DFT results

cubic MnTiF6 [Fm-3m, No. 225], +2% [111] uniaxial strain, lateral dimensions fixed by r2SCAN meta-GGA -> total magnetic moment per atom 0.62 Bohr magnetons per atom
triclinic Ti3PtS4Se2Te2 [P1, No. 1], constrained to the Sn3PtS4Se2Te2 lattice by PET-OMat-S+D3(BJ) (machine-learned potential) (remark: doubtful: a control may not isolate what it is meant to, or may not be quite as described) -> wavenumber of the lowest-lying optical phonon at the Brillouin zone centre (negative if imaginary) 44.19 cm^-1
tetragonal ordered In2.5Ga0.5S4 [I-4, No. 82], 8 GPa by HISS -> atomic volume 19.0 Å³ per atom
orthorhombic Hf6TaIn5 [Cmmm, No. 65] by r2SCAN meta-GGA -> interband ε2 at 3 eV 16, interband ε2 at 5 eV 10
rhombohedral Bi2MgTe4 [R-3m, No. 166] by Boltzmann equation in r2SCAN+rVV10 -> ratio of coherence conductivity κc to total lattice thermal conductivity κL at 300 K (BTE with the r2SCAN functional) 7.94 %, mean relative phonon linewidth at 300 K (BTE, r2SCAN) 3.65 %
Pd2Si [Pnma], neutral Si vacancy, Si-rich by r2SCAN meta-GGA -> unrelaxed defect formation energy 2.05 eV, change in net magnetic moment 0.0 Bohr magnetons
tetragonal TiV4W3 [P4/mmm, No. 123] by r2SCAN meta-GGA -> DOS at EF with SOC 1.00 per eV per atom, E_coh with spin-orbit coupling 5.78 eV/atom
hexagonal PaSi2 [P6/mmm, No. 191] by r2SCAN meta-GGA -> plasma frequency ωp 4.76 eV, rms Fermi velocity ⟨v_F²⟩^(1/2) 4.18 ×10⁵ m/s, interconnect figure of merit ρλ 9.70 ×10⁻¹⁶ Ω m², ωp,min 3.59 eV, Drude plasma energy (maximum over directions) 5.25 eV, figure of merit ρλ along the optimal transport axis 8.17 ×10⁻¹⁶ Ω m²
triclinic C16H16Cl2GaNO3 [P-1, No. 2] by r2SCAN+rVV10 shifted to the HSE06 gap -> long-wavelength limit of the optical refractive index n∞ 1.86, electronic dielectric constant 3.48, refractive index n (λ = 589 nm) 2.02, long-wavelength birefringence 0.501, optical birefringence at 589 nm 0.728, photon energy hν at the 1 per micron onset of direct absorption 2.58 eV
tetragonal CoPd2Cu [P4/mmm, No. 123] by r2SCAN meta-GGA -> formation energy from the elements -0.03 eV/atom
Nb3Si2(100)/Si3Ge(110) [diamond structure (100)] stack by r2SCAN+rVV10 with HSE06 band edges (remark: this method failed a lab check: a barrier's change between two metals on one substrate) -> barrier height ΦBn 0.39 eV, barrier height ΦBp 0.44 eV
smithsonite (ZnCO3) [R-3c, No. 167] by vdW-DF-cx -> G (polycrystalline average) 55.6 GPa, effective isotropic Young modulus Y 146 GPa, Poisson's ratio (polycrystalline average) 0.312, single-crystal elastic constant C11 256 GPa, single-crystal elastic constant C12 113 GPa, single-crystal elastic constant C13 80.0 GPa
rhombohedral Hf2CSn [R3m, No. 160], (11-20) surface, 9.9 Å thick film by DFT (PBEsol) -> mean density of states in a window of roughly ±0.2 eV centred on EF 0.546 states/eV per atom
HfSn3Zr4N2 [Fmmm] by MACE-MPA-0 (machine-learned potential) -> isotropic shear modulus μ (Hill approximation) 36.55 GPa, Young's modulus (Voigt–Reuss–Hill average) 96.60 GPa, Poisson's ratio (Hill) 0.322, longitudinal sound velocity vl (polycrystalline) 4.252 km/s, speed of sound (shear waves, polycrystal) 2.181 km/s, elastic Debye temperature θD 267.7 K
tetragonal Cu2ZnTiS4 [I-42m, No. 121], temperature: 300 K by r2SCAN meta-GGA -> single-grain lattice thermal conductivity κl (a axis, 100 nm grain) 3.0 W/m·K, b-axis lattice thermal conductivity of a single 100 nm grain 3.0 W/m·K, grain-interior phonon thermal conductivity parallel to c at 100 nm grain size 2.7 W/m·K
tetragonal CaLaFe4Ge4 [P4/mmm, No. 123] by DFT (PBEsol) -> single-crystal elastic constant C13 91.55 GPa, single-crystal elastic constant C33 136.2 GPa, single-crystal elastic constant C44 64.36 GPa, maximum spin magnetic moment on a single atom 0.512 Bohr magnetons, Poisson's ratio (Hill) 0.301, longitudinal sound velocity vl (polycrystalline) 5.096 km/s